Crystal	Space group	Method	Lowest optical phonon at the zone centre (negative if imaginary) [cm⁻¹]
SrCu2SiS4	I-42m	SevenNet-0 (machine-learned potential)	29.04